Formula, Symmetry, Theory, Result
Hf3Zr4N7, "Immm, orthorhombic", GGA-PBE, cell volume (Z = 2) 334.3 Å³; volume per atom 11.94 Å³
CuY2PSe2, I-4m2, GGA-PBEsol, volume of the conventional unit cell 327.0 Å³; number of atoms in the cell 12
NbCoSi, F-43m, DFT-LDA, unit cell volume 169.3 Å³; number of atoms in the cell 12; volume per atom 14.11 Å³
C11b Ti2Pd, -, PET-OMat-S (machine-learned potential), cell volume V 96.93 Å³; number of formula units Z 2
Sr5Ge3, I4/mcm, r²SCAN, unit cell volume 1051 Å³; number of formula units Z 4; volume per atom 32.84 Å³
Na2NiFe2O5, "P2/m, monoclinic", r2SCAN+U, cell volume V 206.6 Å³; number of atoms in the cell 20
Na4Li6Cr5F24, Fddd, r2SCAN+U, conventional cell volume 3644 Å³; number of formula units Z 8
Mg3FeTe4, "P-4m2, tetragonal", MACE-MPA-0 (machine-learned potential), unit cell volume (8 atoms) 263.6 Å³; volume per atom 32.95 Å³
Ni3Sn, "Pmmn, orthorhombic", MACE-MPA-0 (machine-learned potential), unit cell volume 103.5 Å³; number of formula units Z 2
LiErO2, "P2_1/c, monoclinic", r²SCAN, unit-cell volume (16 atoms) 199.4 Å³
2H-tin(IV) sulfide, "P-3m1, trigonal", PBE+D3(BJ), unit cell volume (3 atoms) 67.54 Å³
SrCd2GeSi, Fmm2, SOGGA, conventional cell volume 445.2 Å³; number of formula units Z 4
Sc2Ga3O6H(OH), P2/m, HSE, unit cell volume 393.7 Å³; number of formula units Z 2
LiFeP, "P4/nmm, tetragonal", GGA-PBE, volume of the conventional unit cell (Z = 2) 79.86 Å³
Er2MnIr3, P63/mmc, r²SCAN, volume of the unit cell 208.7 Å³; number of formula units Z 2; volume per atom 17.39 Å³
PtMoTe4, P-6m2, rev-vdW-DF2, conventional cell volume 152.9 Å³; number of formula units Z 1
CoNi3Al3, "Imm2, orthorhombic", MACE-MPA-0 (machine-learned potential), unit cell volume (Z = 2) 170.1 Å³
elpasolite Cs2KInF6, -, PET-OMat-S (machine-learned potential), volume of the conventional unit cell (Z = 4) 840.6 Å³
Mg3Au4Al, P4/mmm, optB86b-vdW, unit cell volume 137.4 Å³; number of atoms in the cell 8
CuSiO3·H2O, R-3, PBE+D3, volume of the unit cell (hexagonal axes) 1447 Å³; number of formula units Z 18; volume per atom 10.05 Å³
LiNiSb, "R-3m, rhombohedral", r²SCAN, unit cell volume (hexagonal axes) 333.0 Å³; number of formula units Z 6
ordered In0.5Ga0.5N, "P3m1, trigonal", GGA-PBEsol, cell volume 53.67 Å³; number of atoms in the cell 4
Cu3NS4, "I-42m, tetragonal", GGA-PBEsol, cell volume V 243.6 Å³; number of atoms in the cell 16
Hf2V3Ge, "P6_3/mmc, hexagonal", r²SCAN, unit cell volume (Z = 2) 201.2 Å³
TiV5Sb2, P-4m2, HSE, conventional cell volume (8 atoms) 119.8 Å³; volume per atom 14.97 Å³
hafnium(IV) selenide, "P4_2/nmc, tetragonal", r²SCAN, unit cell volume 142.6 Å³; number of formula units Z 2; volume per atom 23.77 Å³
Li2Ni3Zn4, P-3m1, GGA-PBEsol, volume of the unit cell (Z = 1) 105.5 Å³
TaMo3Rh2Co2, "Fmm2, orthorhombic", GGA-PBEsol, unit cell volume 438.6 Å³; number of atoms in the cell 32
ZnMoO2, C2/m, HSE, volume of the conventional unit cell (16 atoms) 183.5 Å³; volume per atom 11.47 Å³
Al3CrO4(OH)4, "R3m, rhombohedral", r2SCAN+U+rVV10, "cell volume V (hexagonal axes, Z = 3) 384.0 Å³"
CuZn, P4/mmm, GGA-PBEsol, cell volume V 24.73 Å³; number of atoms in the cell 2
YCo2Si4, "Pnma, orthorhombic", r²SCAN, conventional cell volume 388.1 Å³; number of atoms in the cell 28